DFT results

[r2SCAN+rVV10] cobalt bismuth selenide (CoBiSe) (space group Pmn2_1, orthorhombic): volume of the conventional unit cell = 117.3 Å³, number of formula units Z = 2, volume per atom = 19.54 Å³
[vdW-DF-cx] Zr4ZnC2Bi (space group P-6m2, hexagonal): volume of the conventional unit cell (Z = 1) = 140.9 Å³
[HSE06] cadmium mercury sulfide (CdHgS2) (space group P4/mmm, tetragonal): volume of the conventional unit cell = 82.70 Å³, number of formula units Z = 1
[PBEsol] LaInS2 (space group R-3m): volume of the conventional unit cell (hexagonal axes, Z = 3) = 331.5 Å³
[PBEsol] ruthenium iridium beryllium silicide (Ru2Ir2BeSi2) (space group Pnma, orthorhombic): volume of the conventional unit cell = 343.6 Å³, number of atoms in the cell = 28
[r2SCAN] SrPdZn2 intermetallic (space group Cmcm, orthorhombic): volume of the conventional unit cell = 345.9 Å³, number of formula units Z = 4
[PBEsol] Tl2FeFCl3 (space group Immm) (remark: not the ground state): volume of the conventional unit cell = 323.9 Å³, number of formula units Z = 2
[r2SCAN] Ti4NbGa3 intermetallic (space group I4/mmm, tetragonal): volume of the conventional unit cell (Z = 2) = 255.2 Å³